Computed values

compound  space group  functional  result
trigonal MoTiN2  P3m1  PET-MAD-S 1.6 (machine-learned potential)  volume of the conventional unit cell 158.5 Å³; number of formula units Z 4; volume per atom 9.904 Å³
cubic GaSb  Fm-3m  hybrid DFT (HSE06)  cell volume V (Z = 4) 188.9 Å³
Ga2Al3As5  Cm  hybrid DFT (HSE06)  volume of the conventional unit cell 458.9 Å³; number of formula units Z 2
monoclinic GaInZn2MgO6  Pm  DFT (r2SCAN)  conventional cell volume (22 atoms) 261.6 Å³